Computed values

r²SCAN+rVV10 predicts that C₄H₁₂Cl₉NW₃ (P3̄m1) has an electron effective mass m* of 4.60 m_0. r²SCAN with spin–orbit coupling gives beta-mercury sulfide (remark: The undoped crystal's own electrons and holes change the coefficient by 10 μV/K or more up to 10¹⁹ per cm³ at 300 K, up to 10²⁰ at 600 K and up to 10²⁰ at 900 K, and the second set's often at heavier doping and lower temperature too. Those values, of which some even have their sign reversed, hang on the gap, and on giving electrons and holes the same relaxation time. r2SCAN usually makes a gap too narrow. HSE06 gives these bands a gap of 0.37 eV) an undoped electrical conductivity over relaxation time at 300 K of 0.62 ×10¹⁸ per Ω m s, an undoped electrical conductivity over relaxation time at 600 K of 1.9 ×10¹⁸ per Ω m s and an undoped electrical conductivity over relaxation time at 900 K of 3.5 ×10¹⁸ per Ω m s.